PBEsol run on BaAu2AgGa (I-4m2, no. 119) finished: heat of formation = -0.44 eV per atom
PBEsol run on Mn4FeCo3Al4 (I4mm, no. 107) finished: heat of formation = -0.29 eV per atom
r2SCAN run on Ba2B10O17 (P-1, no. 2) finished: heat of formation = -2.77 eV per atom
r2SCAN+rVV10 run on Th2H2TeSe2 (R-3m, no. 166) finished: heat of formation = -1.44 eV per atom
r2SCAN run on Pd8BiAs2 (P-1, no. 2) finished: heat of formation = -0.34 eV per atom
r2SCAN run on Zr2Nb2Rh (I4/mmm, no. 139) finished: heat of formation = -0.36 eV per atom
r2SCAN+rVV10 run on Fr2Al2Sb3 (C2/m, no. 12) finished: heat of formation = -0.38 eV per atom
r2SCAN+rVV10 run on Rb2CdBr3Cl (Immm, no. 71) finished: heat of formation = -1.69 eV per atom